DFT results

According to MACE-MPA-0 (machine-learned potential), YScTi2O6 in P21/c, #14 has a volume of the unit cell (20 atoms) of 240.7 Å³.
At the r²SCAN level, ZnCd3SeTe3 in R3m shows a volume of the unit cell (hexagonal axes, 24 atoms) of 768.7 Å³.
At the r²SCAN level, CuFeVO5 in P-1, #2 shows a volume of the unit cell of 195.2 Å³ and a number of formula units Z of 2.
According to r2SCAN+U, ramsdellite manganese dioxide has a volume of the unit cell of 119.6 Å³ and a number of atoms in the cell of 12.